Calculated properties

At the DFT (r2SCAN) level, hexagonal CaZn$_{2}$ in P6$_{3}$/mmc shows a width of hyperbolic range of 0.00 eV and a mean interband ε2 from 800 to 2500 nm of 40.
According to DFT (LDA), tetragonal Ta$_{2}$W$_{2}$Cu in I4/mmm has a formation energy of 0.07 eV/atom.
According to r2SCAN+rVV10, NdTe in Fm-3m has a mean on site force constant (Nd) of 74 N/m and a mean on site force constant (Te) of 110 N/m.
According to r2SCAN+rVV10 with HSE06 band edges, cubic YH$_{2}$ (111) deposited on rhombohedral AlF$_{3}$ (0001) (remark: this method failed a lab check: a barrier's change between two metals on one substrate) has an electron barrier of 2.63 eV and a hole barrier of 8.11 eV.
At the r2SCAN+U level, monoclinic Cr(BF$_{4}$)F in C2/c shows a bulk over shear modulus of 1.98, a longitudinal sound speed of 2.82 km/s, a transverse sound speed of 1.55 km/s, a mean sound speed of 1.73 km/s, a Debye temperature of 215 K and a minimum lattice thermal conductivity of 0.57 W/(m K).
At the r2SCAN+U shifted to the HSE06 gap level, monoclinic Cu$_{5}$MnF$_{12}$ in C2/m shows a computed onset above band gap of 0.32 eV, an onset of direct absorption at 10 per μm of 2.43 eV, a direct absorption at 589 nm of 0.00 per μm and an efficiency of an ideal solar cell 0.5 μm thick by direct absorption of 12.6 %.
At the r2SCAN+rVV10 level, triclinic C$_{20}$H$_{14}$MnO$_{10}$ in P$\bar{1}$ shows an effective density of valence states at 300 K of 5.8e+20 per cm³, a distance to the next valence band of its spin of 0.46 eV and a distance to the valence top of the other spin of 2.02 eV.
At the EV93 level, tetragonal Na$_{4}$SeO$_{5}$ in I4 shows an electron effective mass of 0.58 m_e.
According to r2SCAN with spin–orbit coupling, mobile electrons in HgI2-type zinc chloride has a Seebeck coefficient at 600 K (doping 1e+18 per cm³) of -463 μV/K, a Seebeck coefficient at 600 K (doping 1e+19 per cm³) of -269 μV/K and a Seebeck coefficient at 600 K (doping 1e+20 per cm³) of -104 μV/K.
According to DFT (r2SCAN), monoclinic Ca$_{3}$AuGe$_{3}$ in C2/m (remark: metallic, and in good metals electrons carry most of the heat) has a bulk over shear modulus of 1.37, a longitudinal sound speed of 4.48 km/s, a transverse sound speed of 2.72 km/s, a mean sound speed of 3.01 km/s, a Debye temperature of 314 K and a minimum lattice thermal conductivity of 0.68 W/(m K).
According to r2SCAN+U, trigonal Sc$_{2}$Ti$_{3}$IrO$_{12}$ in P321 (remark: the magnetic order is undecided) has a largest atomic moment of 1.01 μB, a magnetisation of 0.06 T and a lead of parallel spins over the best other order of -34 meV per magnetic atom.
At the HSE06 with spin–orbit coupling level, the Cd$_{0.625}$Zn$_{0.375}$Se/Mg$_{0.75}$Cd$_{0.25}$Se heterojunction (substrate: InP(001)) shows an electron barrier from the first layer into the second of 0.660 eV, a hole barrier from the first layer into the second of 0.577 eV, a computed first layer's gap of 1.62 eV and a computed second layer's gap of 2.85 eV.
At the hybrid DFT (HSE06) level, hexagonal BaGaAsO in P6$_{3}$mc shows a computed band gap of 1.71 eV.
At the DFT (r2SCAN) level, Sc5Ge4 in Pnma (at 300 K) shows a frequency below which heat is carried in 100 nm grains (50%) of 64 cm-1 and a frequency below which heat is carried in 100 nm grains (90%) of 150 cm-1.
At the DFT (r2SCAN) level, hexagonal UCo$_{6}$Ge$_{6}$ in P6/mmm shows a formation energy of -0.10 eV/atom.
At the LDA+SOC level, UCoP2 in P4/nmm shows a magnetic moment of 0.21 μB/atom.
At the DFT (r2SCAN) level, Ba3La2UN6 in C2/m shows an electrons per atom (filled shells, Ba 5p) of 5.9, a band centre from the valence band top (filled shells, Ba 5p) of -12.87 eV, an electrons per atom (filled shells, La 5d) of 1.5, a band centre from the valence band top (filled shells, La 5d) of -1.86 eV, an electrons per atom (filled shells, La 4f) of 0.2 and a band centre from the valence band top (filled shells, La 4f) of -1.24 eV.
At the DFT (r2SCAN) level, rhombohedral Ca$_{3}$Pd$_{8}$In in R3m shows a colour CIELAB (L*) of 80, a colour CIELAB (a*) of 2, a colour CIELAB (b*) of 2 and a colour CIELAB (C*) of 3.
At the DFT (r2SCAN) level, orthorhombic TlYZnS$_{3}$ in Cmcm shows a field gradient Vzz (Tl) of 2.87 ×10²¹ V/m², a field gradient's asymmetry (Tl) of 0.34, a field gradient Vzz (Y) of 4.31 ×10²¹ V/m², a field gradient's asymmetry (Y) of 0.32, a field gradient Vzz (Zn) of -4.29 ×10²¹ V/m² and a field gradient's asymmetry (Zn) of 0.10.
According to r2SCAN+rVV10, monoclinic Y$_{2}$SiO$_{5}$ (10$\bar{1}$) covered by hexagonal CdS (10$\bar{1}$0) has a work of separation of 0.73 J/m², a shortest distance across of 2.20 Å and an interface dipole of 0.36 eV.
According to r2SCAN+rVV10, triclinic C$_{26}$H$_{36}$Al$_{2}$Cl$_{6}$N$_{2}$ in P$\bar{1}$ has an electron mass (at 18° from [101]) of 47 m_e.
At the r2SCAN+rVV10 level, the tetragonal Ba$_{4}$AuGa(101) surface in P4/mmm (terminated by a half layer of AuGa, with 2 Ba beneath) shows a tensile surface stress averaged over directions of -0.2 N/m.
At the DFT (r2SCAN) level, rhombohedral AuScS$_{2}$ in R$\bar{3}$m shows a vibrational free energy (50 K) of 36 meV/atom, a vibrational free energy (100 K) of 31 meV/atom, a vibrational free energy (200 K) of 11 meV/atom, a vibrational free energy (298 K) of -19 meV/atom, a vibrational free energy (600 K) of -153 meV/atom and a vibrational free energy (1000 K) of -390 meV/atom.
At the r2SCAN+rVV10 level, a-Al$_{0.74}$B$_{0.12}$Ti$_{0.09}$Ca$_{0.05}$O$_{1.52}$ (remark: a learned potential made the glass) shows a density of 3.075 g/cm³, a Young's modulus of 125.983 GPa, a mean coordination of the cations of 4.561, a mean bond length of 1.829 Å and a formation energy of -3.146 eV/atom.